Task: estimate the r2SCAN meta-GGA result for Ca3Ag2In4 (20-1) in C2/m (terminated by a half layer of Ca, with Ag beneath).
Answer: surface energy 0.83 J/m2

Q: What does RPBE give for the (112) surface of SnBi in I-4m2 (remark: perhaps lowered by a distortion)?
A: The surface energy is 0.19 J/m2.

Q: What does r2SCAN meta-GGA give for the (010) surface of Ta2Ni5 in Ibam (10.9 Å film)?
A: The surface energy is 2.57 J/m2.

Task: estimate the PET-MAD-S 1.6+D3(BJ) (machine-learned potential) result for RbK2H2F (110) in I4/mmm (film thickness 8.4 Å).
Answer: surface energy 0.25 J/m2

Q: What does r2SCAN meta-GGA give for Cr2(CN2)3 (01-12) in R-3c?
A: The surface energy is 0.72 J/m2.

Task: estimate the r2SCAN meta-GGA result for Cs2Te3 (110) in Cmc2_1 (film thickness 13.7 Å).
Answer: surface energy 0.15 J/m2

Q: What does PBEsol+D3 give for CsAuTeSe2 (001) in C2/c (film thickness 10.9 Å) (remark: doubtful: it includes the strain energy of another functional's geometry)?
A: The surface energy is 0.27 J/m2.

Q: What does r2SCAN+rVV10 give for the (0001) surface of Mo8BS16Br3 in R3?
A: The surface energy is 0.13 J/m2.

Q: What does r2SCAN meta-GGA give for the (201) surface of Co3PtGa4 in P4/mmm?
A: The surface energy is 1.24 J/m2.

Task: estimate the r2SCAN meta-GGA result for ScAuAl4Ge2 (10-14) in R-3m (Al-terminated, with Al and Ge beneath).
Answer: surface energy 0.88 J/m2

Q: What does r2SCAN+rVV10 give for Cu2SiTe3 (13-3) in Cc (remark: may be polar)?
A: The surface energy is 0.50 J/m2.

Q: What does SevenNet-0 (machine-learned potential) give for the (11-20) surface of AlB2 in P6/mmm (6.0 Å film)?
A: The surface energy is 1.42 J/m2.

Q: What does r2SCAN meta-GGA give for Sr2LaN2 (0001) in R-3m?
A: The surface energy is 0.42 J/m2.

Q: What does r2SCAN meta-GGA give for LuPd2Si2 (103) in I4/mmm (Pd-terminated, with Si beneath)?
A: The surface energy is 1.39 J/m2.

Task: estimate the r2SCAN+rVV10 result for K3BaHf2W2O12 (110) in P-4m2.
Answer: surface energy 1.32 J/m2

Task: estimate the r2SCAN meta-GGA result for Ra3Al3N5 (001) in C2/c.
Answer: surface energy 0.63 J/m2

Task: estimate the r2SCAN meta-GGA result for marcasite-type RuP2 (101) in Pnnm.
Answer: surface energy 1.63 J/m2

Task: estimate the r2SCAN meta-GGA result for YZnSn (10-13) in P6_3/mmc.
Answer: surface energy 1.16 J/m2

Task: estimate the r2SCAN meta-GGA result for Y3Ti2N4 (20-3) in C2/m.
Answer: surface energy 1.96 J/m2

Task: estimate the r2SCAN+rVV10 result for Cd2ZnTe3 (101) in Cc.
Answer: surface energy 0.39 J/m2

Task: estimate the r2SCAN+U+rVV10 result for LiNiF6 (2-1-13) in R-3.
Answer: surface energy 0.36 J/m2

Task: estimate the HISS+SOC result for Ir2CoAl4 (0001) in R-3m (film thickness 13.3 Å) (remark: doubtful: it includes the strain energy of another functional's geometry).
Answer: surface energy 1.71 J/m2

Q: What does r2SCAN+D4 give for Au3AsSe4 (110) in I-42m?
A: The surface energy is 0.15 J/m2.

Q: What does PET-OMat-S (machine-learned potential) give for CoB (110) in Pnma (film thickness 5.2 Å)?
A: The surface energy is 2.62 J/m2.

Task: estimate the r2SCAN meta-GGA result for CaYF5 (100) in C2/c.
Answer: surface energy 0.48 J/m2

Q: What does r2SCAN meta-GGA give for the (001) surface of PbZrO4 in I41/a?
A: The surface energy is 1.01 J/m2.

Q: What does WC give for the (101) surface of Sc2BiO2 in I4/mmm (3.5 Å film)?
A: The surface energy is 0.93 J/m2.

Q: What does GGA-PBEsol give for Ti2BS (0001) in R-3m?
A: The surface energy is 1.62 J/m2.

Task: estimate the r2SCAN meta-GGA result for corundum-type Rh2O3 (10-14).
Answer: surface energy 1.94 J/m2

Task: estimate the RPBE result for eta2-CuAl (010).
Answer: surface energy 1.09 J/m2

Task: estimate the r2SCAN meta-GGA result for the (100) surface of Cu4B4TeSe7 in P1.
Answer: surface energy 0.22 J/m2

Q: What does r2SCAN meta-GGA give for SrY2Ge4O12 (111) in P4/nbm?
A: The surface energy is 1.14 J/m2.